Computed values

We ran r2SCAN+U on YPu4O10 [I4/m] and found that its theoretical band gap with spin-orbit coupling is 0.00 eV.